Calculated properties

| Formula | Symmetry | Functional | Result |
|---|---|---|---|
| AgKTe | P-6m2, no. 187 | HSE06 | unit-cell volume 99.38 Å³; number of atoms in the cell 3 |
| Ga2InS2Se | Cm, no. 8 | PET-OMat-S+D3(BJ) (machine-learned potential) | unit cell volume (Z = 4) 590.4 Å³ |
| SrCaMoO5 | P1 | PET-OMat-S (machine-learned potential) | conventional cell volume 133.1 Å³; number of atoms in the cell 8 |
| Na2BeF4 | Fddd | PBE | unit cell volume 705.6 Å³; number of formula units Z 8; volume per atom 12.60 Å³ |
| Cd2Se2Te3Zn3 | R3m, no. 160 | r2SCAN | conventional cell volume (hexagonal axes, 30 atoms) 861.3 Å³; volume per atom 28.71 Å³ |
| Fe2H6La | P6/mmm, no. 191 | r2SCAN | unit-cell volume (9 atoms) 78.84 Å³ |
| rock-salt SeZn | - | PBEsol | unit cell volume (8 atoms) 149.1 Å³ |
| AlB5N6 | P-6m2, no. 187 | PBE+D3(BJ) | volume of the conventional unit cell 122.3 Å³; number of formula units Z 1 |
| BiSe2Tl | P63/mmc, no. 194 | r2SCAN+rVV10 | unit cell volume (Z = 2) 235.8 Å³; volume per atom 29.48 Å³ |
| AlBi2Ga | P3m1, no. 156 | PET-OMat-S (machine-learned potential) | unit cell volume 135.2 Å³; number of formula units Z 1 |
| CuLaO3 | R-3c, no. 167 | PBEsol | unit-cell volume (hexagonal axes, 30 atoms) 339.0 Å³; volume per atom 11.30 Å³ |
| Sc4AsTe4 | I4/m | MACE-MPA-0 (machine-learned potential) | cell volume 490.4 Å³; number of atoms in the cell 18 |
| HgSeTe4Zn4 | Cm, no. 8 | PBEsol | unit-cell volume 557.2 Å³; number of formula units Z 2 |
| STe2Zn3 | Imm2, no. 44 | PET-MAD-S 1.6 (machine-learned potential) | volume of the conventional unit cell (Z = 2) 302.9 Å³ |
| GdPdSb | F-43m, no. 216 | PET-OMat-S (machine-learned potential) | unit-cell volume (12 atoms) 294.5 Å³ |
| Ca2PbS3 | P-3m1, no. 164 | r2SCAN | cell volume 146.2 Å³; number of formula units Z 1 |
| CuNi2Ti5 | P4/mmm, no. 123 | EAM (force field) | unit cell volume 244.7 Å³; number of formula units Z 2 |
| Ba2Cl6Cu | P21/c, no. 14 | r2SCAN+U+rVV10 | unit-cell volume (18 atoms) 488.5 Å³ |
| ScAsTe | P4/nmm | HISS | volume of the unit cell 131.9 Å³; number of atoms in the cell 6; volume per atom 21.98 Å³ |
| BeTe | P42/mnm, no. 136 | PBEsol | volume of the conventional unit cell (8 atoms) 185.1 Å³ |
| GaO14P4V | P21, no. 4 | r2SCAN+rVV10 | volume of the unit cell (Z = 2) 466.8 Å³ |
| Mo2NbRh2W | Imm2, no. 44 | PBEsol | unit cell volume 185.7 Å³; number of formula units Z 2 |
| AuBaTe3Y | C2/m, no. 12 | r2SCAN+rVV10 | unit cell volume (24 atoms) 781.4 Å³ |
| Br6SeTl2 | Fm-3m, no. 225 | PBEsol | volume of the unit cell (Z = 4) 1068 Å³; volume per atom 29.66 Å³ |
| O2Te | P3121, no. 152 | r2SCAN+rVV10 | cell volume V 136.8 Å³; number of atoms in the cell 9 |
| BaSSe | P21/m, no. 11 | MACE-MPA-0+D3(BJ) (machine-learned potential) | volume of the conventional unit cell (Z = 2) 180.5 Å³ |
| As2HgSn | Fdd2, no. 43 | PBEsol | unit cell volume (32 atoms) 903.5 Å³ |
| H2IKS | Pmma, no. 51 | r2SCAN+SOC | unit cell volume (10 atoms) 306.1 Å³ |
| HgSSe3Zn3 | Cm, no. 8 | SevenNet-0 (machine-learned potential) | conventional cell volume (16 atoms) 390.2 Å³ |
| InS6Zr3 | R-3, no. 148 | r2SCAN+rVV10 | unit cell volume (hexagonal axes, 30 atoms) 783.0 Å³; volume per atom 26.10 Å³ |
| Bi2O6Zn | P42/mnm, no. 136 | SevenNet-l3i5 (machine-learned potential) | unit-cell volume (18 atoms) 243.1 Å³; volume per atom 13.51 Å³ |
| michenerite (BiPdTe) | - | r2SCAN | cell volume V (Z = 4) 304.5 Å³ |